First-principles data

Compound  Space group  Theory  Formation energy [eV per atom]  measured
Au$_5$Sn  F-43m  DFT-PBEsol  0.08  Au5Sn (ζ′, hcp, R32): formation enthalpy -34.8 kJ/mol
NaSrBi2O6  Pmc21  DFT-PBEsol  -1.55  -